Boltzmann equation in PET-MAD, on a structure that the potential relaxed and DFT didn't run on AgAuAs2Te2 in P21/c, monoclinic, temperature: 300 finished: average κ_L at 300 K (MLIP, BTE) = 0.93 W/m-K, largest eigenvalue of the κ_l tensor at 300 K (MLIP + BTE) = 1.27 W/m-K, LTC in the most thermally resistive direction at 300 K from the phonon Boltzmann equation with MLIP force constants = 0.57 W/m-K, lattice thermal conductivity anisotropy ratio κ_max/κ_min at 300 K (BTE, machine-learned potential) = 2.22, average lattice thermal conductivity without isotope scattering at 300 K from the Boltzmann transport equation with a machine-learned interatomic potential = 0.93 W/m-K, avg. phonon linewidth/frequency (300 K, BTE, ML potential) = 2.15 %
Boltzmann equation in PET-MAD, on a structure that the potential relaxed and DFT didn't run on HfSnO4 in Cmmm, temperature: 300, grain: 20 finished: average κ_L at 300 K (MLIP, BTE) = 31.96 W/m-K, largest eigenvalue of the κ_l tensor at 300 K (MLIP + BTE) = 44.54 W/m-K, LTC in the most thermally resistive direction at 300 K from the phonon Boltzmann equation with MLIP force constants = 24.71 W/m-K, lattice thermal conductivity anisotropy ratio κ_max/κ_min at 300 K (BTE, machine-learned potential) = 1.80, average lattice thermal conductivity without isotope scattering at 300 K from the Boltzmann transport equation with a machine-learned interatomic potential = 32.60 W/m-K, avg. phonon linewidth/frequency (300 K, BTE, ML potential) = 1.04 %
Boltzmann equation in PET-MAD, on a structure that the potential relaxed and DFT didn't run on LaSiP2H in Pca21, orthorhombic, temperature: 300 finished: average κ_L at 300 K (MLIP, BTE) = 7.31 W/m-K, largest eigenvalue of the κ_l tensor at 300 K (MLIP + BTE) = 10.21 W/m-K, LTC in the most thermally resistive direction at 300 K from the phonon Boltzmann equation with MLIP force constants = 3.95 W/m-K, lattice thermal conductivity anisotropy ratio κ_max/κ_min at 300 K (BTE, machine-learned potential) = 2.59, average lattice thermal conductivity without isotope scattering at 300 K from the Boltzmann transport equation with a machine-learned interatomic potential = 7.34 W/m-K, avg. phonon linewidth/frequency (300 K, BTE, ML potential) = 1.17 %
Boltzmann equation in PET-MAD, on a structure that the potential relaxed and DFT didn't run on Ba3ScAs3 in Cmce, orthorhombic, temperature: 300 finished: average κ_L at 300 K (MLIP, BTE) = 0.89 W/m-K, largest eigenvalue of the κ_l tensor at 300 K (MLIP + BTE) = 1.00 W/m-K, LTC in the most thermally resistive direction at 300 K from the phonon Boltzmann equation with MLIP force constants = 0.83 W/m-K, lattice thermal conductivity anisotropy ratio κ_max/κ_min at 300 K (BTE, machine-learned potential) = 1.20, average lattice thermal conductivity without isotope scattering at 300 K from the Boltzmann transport equation with a machine-learned interatomic potential = 0.89 W/m-K, avg. phonon linewidth/frequency (300 K, BTE, ML potential) = 2.64 %
Boltzmann equation in PET-MAD, on a structure that the potential relaxed and DFT didn't run on BeGeN2 in P-42c, temperature: 300 finished: average κ_L at 300 K (MLIP, BTE) = 72.71 W/m-K, largest eigenvalue of the κ_l tensor at 300 K (MLIP + BTE) = 82.13 W/m-K, LTC in the most thermally resistive direction at 300 K from the phonon Boltzmann equation with MLIP force constants = 68.00 W/m-K, lattice thermal conductivity anisotropy ratio κ_max/κ_min at 300 K (BTE, machine-learned potential) = 1.21, average lattice thermal conductivity without isotope scattering at 300 K from the Boltzmann transport equation with a machine-learned interatomic potential = 92.47 W/m-K, avg. phonon linewidth/frequency (300 K, BTE, ML potential) = 0.22 %
Boltzmann equation in PET-MAD, on a structure that the potential relaxed and DFT didn't run on TiGeO4 in Cmmm, orthorhombic, temperature: 300 finished: average κ_L at 300 K (MLIP, BTE) = 17.83 W/m-K, largest eigenvalue of the κ_l tensor at 300 K (MLIP + BTE) = 25.04 W/m-K, LTC in the most thermally resistive direction at 300 K from the phonon Boltzmann equation with MLIP force constants = 12.71 W/m-K, lattice thermal conductivity anisotropy ratio κ_max/κ_min at 300 K (BTE, machine-learned potential) = 1.97, average lattice thermal conductivity without isotope scattering at 300 K from the Boltzmann transport equation with a machine-learned interatomic potential = 18.11 W/m-K, avg. phonon linewidth/frequency (300 K, BTE, ML potential) = 2.46 %
Boltzmann equation in PET-MAD, on a structure that the potential relaxed and DFT didn't run on BaZnI4 in P21/c, monoclinic, temperature: 300 finished: average κ_L at 300 K (MLIP, BTE) = 0.22 W/m-K, largest eigenvalue of the κ_l tensor at 300 K (MLIP + BTE) = 0.28 W/m-K, LTC in the most thermally resistive direction at 300 K from the phonon Boltzmann equation with MLIP force constants = 0.17 W/m-K, lattice thermal conductivity anisotropy ratio κ_max/κ_min at 300 K (BTE, machine-learned potential) = 1.62, average lattice thermal conductivity without isotope scattering at 300 K from the Boltzmann transport equation with a machine-learned interatomic potential = 0.23 W/m-K, avg. phonon linewidth/frequency (300 K, BTE, ML potential) = 7.71 %